DFT results

formula, space group, functional, result
GaAl2P3, "P3m1, #156", MACE-MPA-0 (machine-learned potential), unit cell volume (6 atoms) 124.7 Å³
PbF2, "Fm-3m, #225", r²SCAN, unit cell volume (12 atoms) 207.4 Å³; volume per atom 17.28 Å³
TaAl2, "P6422, #181", PET-MAD-S 1.6 (machine-learned potential), unit cell volume 148.0 Å³; number of formula units Z 3
SrPt4In, F-43m, r2SCAN-L, unit cell volume (24 atoms) 465.6 Å³; volume per atom 19.40 Å³
In2AlNSb2, I-4m2, GGA-PBEsol, unit cell volume (12 atoms) 303.0 Å³
CaZr2Ir2, I4/mmm, rev-vdW-DF2, unit cell volume 222.9 Å³; number of formula units Z 2
PbMg4S3Se2, "C2/m, #12", PET-OMat-S (machine-learned potential), unit cell volume (20 atoms) 421.5 Å³
In2GaB2N5, "R3m, #160", GGA-PBEsol, unit cell volume (hexagonal axes) 319.5 Å³; number of atoms in the cell 30; volume per atom 10.65 Å³